InTe2Se (No. 11) by r2SCAN with spin–orbit coupling (remark: The undoped crystal's own electrons and holes change the coefficient by 10 μV/K or more up to 10²¹ per cm³ at 300 K, up to 10²¹ at 600 K and up to 10²¹ at 900 K, and the second set's often at heavier doping and lower temperature too. Those values, of which some even have their sign reversed, hang on the overlap, and on giving electrons and holes the same relaxation time. r2SCAN can close a real gap) => S (undoped, τ ∝ 1/DOS, 300 K) 0 uV/K, S (undoped, τ ∝ 1/DOS, 600 K) 0 uV/K